Calculated properties

1. BaIn4Ga3 [P4/mmm]: r2SCAN resistivity times mean free path along worst axis 48.1 ×10⁻¹⁶ Ω m²
2. Sr2CoMnO6 [I4/mmm, no. 139]: r²SCAN+U resistivity times mean free path along worst axis 21.0 ×10⁻¹⁶ Ω m², spin polarisation of current 43 %
3. MgNi9Sb2 [P4/mmm, no. 123]: r2SCAN resistivity times mean free path along worst axis 88.1 ×10⁻¹⁶ Ω m², spin polarisation of current 32 %
4. Ti2RhGe2 [P4/mbm, no. 127]: r2SCAN resistivity times mean free path along worst axis 62.7 ×10⁻¹⁶ Ω m²
5. Ba2IrPd3Sb4 [P-4m2, no. 115]: r2SCAN resistivity times mean free path along worst axis 108 ×10⁻¹⁶ Ω m²
6. Y6Pd2Al [Immm, no. 71]: r2SCAN resistivity times mean free path along worst axis 51.9 ×10⁻¹⁶ Ω m²
7. Sr2CaIr [Pnma, no. 62]: r2SCAN resistivity times mean free path along worst axis 41.9 ×10⁻¹⁶ Ω m²
8. Zr2CuAg [P4mm, no. 99]: r2SCAN resistivity times mean free path along worst axis 15.2 ×10⁻¹⁶ Ω m²
9. Y5Cu2Zn [I4/mcm, no. 140]: r2SCAN resistivity times mean free path along worst axis 21.9 ×10⁻¹⁶ Ω m², spin polarisation of current 2 %
10. Pd5AuP [P4/mmm, no. 123]: r2SCAN resistivity times mean free path along worst axis 19.1 ×10⁻¹⁶ Ω m²
11. CeLu3Ru3 [R3m, no. 160]: r2SCAN resistivity times mean free path along worst axis 24.2 ×10⁻¹⁶ Ω m²
12. Hf2ZrPd4P4 [Pm, no. 6]: r2SCAN resistivity times mean free path along worst axis 204 ×10⁻¹⁶ Ω m²